Crystal; Space group; Functional; Unit cell volume (48 atoms) [Å³]
cubic Nb2C (niobium hemicarbide); Fd-3m; PET-OMat-S (machine-learned potential); 691.7